When C₁₀H₇Sb₃ (space group P1̄) (at 1.5 GPa) is calculated with rVV10 (remark: doubtful), the lattice constant c is 10.55 Å.

We ran r²SCAN+rVV10 on Er₆MnBi₂ (space group P6̄2m) and found that its resistivity times mean free path along worst axis is 78.6 ×10⁻¹⁶ Ω m² and its spin polarisation of current is 50 %.

When Ba2Pt6BSb (space group R-3m) is calculated with r²SCAN, the states at Fermi level with spin-orbit coupling is 0.41 per eV per atom.

We ran r²SCAN on a dilute Si solute in Ti6O (space group P-31c) (remark: it replaces Ti) and found that its heat of solution at saturation is 1.78 eV and its change of volume is -3.3 Å³ per solute atom.

When the pyrite-type plumbic oxide (001) surface (10.8 Å film) is calculated with HSE06, the surface ionization energy is 8.65 eV.

We ran r²SCAN on MnPd6As (space group P4/mmm) and found that its elastic constant (C11) is 199 GPa, its elastic constant (C12) is 156 GPa, its elastic constant (C13) is 148 GPa, its elastic constant (C33) is 202 GPa, its elastic constant (C44) is 62.9 GPa and its elastic constant (C66) is 69.0 GPa.

When Rb₄CoBr₆ (space group Cc) is calculated with r²SCAN+U+rVV10, the magnetic moment is 0.00 μB/atom.

We ran r²SCAN + spin-orbit coupling on Cu₂SiTe₂Se (space group Cmc2₁) (remark: The undoped crystal's own electrons and holes change the coefficient by 10 μV/K or more up to 10¹⁹ per cm³ at 600 K and up to 10²⁰ at 900 K, and the second set's often at heavier doping and lower temperature too. Those values, of which some even have their sign reversed, hang on the gap, and on giving electrons and holes the same relaxation time. r2SCAN usually makes a gap too narrow. HSE06 gives these bands a gap of 0.94 eV) and found that its undoped carriers of each sign (300 K) is 3.3e+15 per cm³, its undoped carriers of each sign (600 K) is 1.2e+18 per cm³ and its undoped carriers of each sign (900 K) is 1.3e+19 per cm³.